DFT results

Q: What does r2SCAN give for Au3Pd7Sc2 (space group No. 69)?
A: The unscreened intraband plasma energy is 3.80 eV, the lowest principal unscreened plasma frequency is 2.73 eV, the lowest plasmon excitation energy is 8.96 eV, the −Re(ε)/Im(ε) at a wavelength of 633 nm is 0.00, the solar absorptance of an opaque sample is 41 % and the luminous transmittance of a 10 nm thick film is 21 %.